1. LaZnAl11O19 [P63mc, No. 186]: r²SCAN clamped-ion dielectric permittivity ε(∞) 3.31, vibrational part of the static dielectric constant 9.17, refractive index 1.82, birefringence Δn 0.003, electronic zero-frequency reflectivity R(0) 0.084, electronic polarisability 31.0 Å³ per formula unit